DFT results

Ru3Zr on amorphous Al2O3; r2SCAN with HSE06 band edges (remark: a learned potential made the glass; doubtful); hole barrier height: 4.18 eV
crystalline Ti3Tl/ZrO2 interface; r2SCAN with HSE06 band edges (remark: a learned potential made the glass; doubtful); hole barrier height: 4.293 eV
film of Nb0.9Hf0.1O2.45 on 1L WS2; r2SCAN with hybrid band edges (remark: a learned potential made the glass; this method failed its lab check); valence band offset (barrier for holes from the semiconductor into the insulator): 3.264 eV
crystalline Zr3NbN4/HfSiO4 interface, interfacial oxygen 7 nm⁻²; r2SCAN with HSE06 band edges (remark: a learned potential made the glass; doubtful); hole barrier height: 3.797 eV
GaW on amorphous HfO2; r2SCAN with HSE06 band edges (remark: a learned potential made the glass; doubtful); hole barrier height: 3.81 eV
crystalline Mo3ZrN4/ZrO2 interface, interfacial oxygen 4.5 nm⁻²; r2SCAN with HSE06 band edges (remark: a learned potential made the glass; doubtful); hole barrier height: 3.058 eV
amorphous Sm0.7Si0.3O1.65 on GaN; r2SCAN with hybrid band edges (remark: a learned potential made the glass; 4f levels left out); valence band offset (barrier for holes from the semiconductor into the insulator): 1.199 eV
CdCo/SiO2 interface; r2SCAN with HSE06 band edges (remark: a learned potential made the glass; doubtful); hole barrier height: 5.399 eV
AlBa on amorphous HfO2; r2SCAN with HSE06 band edges (remark: a learned potential made the glass; doubtful); hole barrier height: 4.63 eV
Al3La/ZrO2 interface; r2SCAN with HSE06 band edges (remark: a learned potential made the glass; doubtful); hole barrier height: 4.21 eV
film of La0.9B0.1O1.5 on GaN; r2SCAN with hybrid band edges (remark: a learned potential made the glass); valence band offset (barrier for holes from the semiconductor into the insulator): 0.414 eV
film of Zn0.6Ta0.4O1.6 on GaN; r2SCAN with hybrid band edges (remark: a learned potential made the glass); valence band offset (barrier for holes from the semiconductor into the insulator): 0.957 eV
film of Ta0.5Y0.5O1.22N0.52 on GaN; r2SCAN with hybrid band edges (remark: a learned potential made the glass); valence band offset (barrier for holes from the semiconductor into the insulator): 0.08 eV
In/β-Ga2O3(100) stack; r2SCAN with HSE06 band edges (remark: this method failed its lab check); hole barrier height: 3.63 eV
largely disordered Ni3Hf on amorphous HfO2 with 7 O/nm² between them; r2SCAN with HSE06 band edges (remark: a learned potential made the glass; doubtful); hole barrier height: 3.725 eV
film of Sc0.8Pr0.2O1.5 on GaN; r2SCAN with hybrid band edges (remark: a learned potential made the glass; 4f levels left out); valence band offset (barrier for holes from the semiconductor into the insulator): 0.895 eV
HfPb/ZrO2 interface; r2SCAN with HSE06 band edges (remark: a learned potential made the glass; doubtful); hole barrier height: 4.269 eV
crystalline Hf3TiC4 on amorphous ZrO2 with 7 O/nm² between them; r2SCAN with HSE06 band edges (remark: a learned potential made the glass; doubtful); hole barrier height: 4.143 eV
Be3Ta/HfO2 interface; r2SCAN with HSE06 band edges (remark: a learned potential made the glass; doubtful); hole barrier height: 4.26 eV
NbOs on amorphous ZrO2; r2SCAN with HSE06 band edges (remark: a learned potential made the glass; doubtful); hole barrier height: 3.73 eV
crystalline Mo3Ir/HfO2 interface, interfacial oxygen 2 nm⁻²; r2SCAN with HSE06 band edges (remark: a learned potential made the glass; doubtful); hole barrier height: 3.577 eV
Ir3Pt/ZrO2 interface; r2SCAN with HSE06 band edges (remark: a learned potential made the glass; doubtful); hole barrier height: 3.02 eV
amorphous Hf0.5La0.5O1.5N0.17 on 4H-SiC; r2SCAN with hybrid band edges (remark: a learned potential made the glass); valence band offset (barrier for holes from the semiconductor into the insulator): 1.357 eV
Zr3In/Al2O3 interface; r2SCAN with HSE06 band edges (remark: a learned potential made the glass; doubtful); hole barrier height: 4.663 eV
film of P0.8Sc0.2O2.3 on GaN; r2SCAN with hybrid band edges (remark: a learned potential made the glass); valence band offset (barrier for holes from the semiconductor into the insulator): 1.346 eV
crystalline Ti/HfSiO4 interface, interfacial oxygen 2 nm⁻²; r2SCAN with HSE06 band edges (remark: a learned potential made the glass; doubtful); hole barrier height: 4.956 eV
crystalline Zr3HfN4/ZrO2 interface, interfacial oxygen 4.5 nm⁻²; r2SCAN with HSE06 band edges (remark: a learned potential made the glass; doubtful); hole barrier height: 3.897 eV
B2 TiTc(110) on an orthorhombic PdSe2(001) substrate; r2SCAN+rVV10 with HSE06 band edges (remark: this method failed a lab check: a barrier's change between two metals on one substrate); hole barrier height: 0.351 eV
crystalline Nb3Os/Al2O3 interface; r2SCAN with HSE06 band edges (remark: a learned potential made the glass; doubtful); hole barrier height: 4.49 eV
crystalline Os3Rh/HfSiO4 interface, interfacial oxygen 2 nm⁻²; r2SCAN with HSE06 band edges (remark: a learned potential made the glass; doubtful); hole barrier height: 3.608 eV
film of Ho0.6Sc0.4O1.5 on 4H-SiC; r2SCAN with hybrid band edges (remark: a learned potential made the glass; 4f levels left out); valence band offset (barrier for holes from the semiconductor into the insulator): 2.496 eV
film of Al0.5Ca0.5O0.76N0.33 on GaN; r2SCAN with hybrid band edges (remark: a learned potential made the glass); valence band offset (barrier for holes from the semiconductor into the insulator): -0.356 eV